Ir2ZnGe (space group Fm-3m), on the lattice of Ni2ZnGe
functional: r2SCAN meta-GGA
bulk resistivity at room temperature: 6.7 uOhm cm

Al2Mo3NbC2 (space group P3m1), Ge-for-Al substitution (next to 6 Al, 3 Mo and 3 Nb), substituted fraction x = 1/8
functional: r2SCAN meta-GGA
DOS near EF (about ±0.4 eV): 0.526 states/eV per atom

InHfCo2 (space group P4/mmm)
functional: r2SCAN meta-GGA
shortest Co–Hf bond length: 2.68 angstrom
shortest Co–In bond length: 2.78 angstrom

L12 CrPt3 (space group Pm-3m), Ga substituting for Pt, 1 in 24
functional: DFT (PBEsol)
remark: doubtful
ΔE_sub: -0.86 eV